## BaSr3Ge2 (Pmc21), electrons
HSE06 + spin-orbit coupling results
(PF/τ)_max (600 K): 15 ×10¹⁰ W/(m K² s)
(PF/τ)_max (900 K): 24 ×10¹⁰ W/(m K² s)

## Y2ZnS4 (Pnma), holes
HSE06 + spin-orbit coupling results
largest ratio of power factor to scattering time at 300 K with a thermopower of at least 100 μV/K in magnitude: 6.6 ×10¹⁰ W/(m K² s)

## Cs2ZrO3 (Cmcm), electrons
HSE06 + spin-orbit coupling results
largest ratio of power factor to scattering time at 300 K with a thermopower of at least 100 μV/K in magnitude: 8.2 ×10¹⁰ W/(m K² s)

## MgNaSb (No. 129), electrons
HSE06 + spin-orbit coupling results
(PF/τ)_max (300 K): 9.9 ×10¹⁰ W/(m K² s)
(PF/τ)_max (600 K): 31 ×10¹⁰ W/(m K² s)
(PF/τ)_max (900 K): 59 ×10¹⁰ W/(m K² s)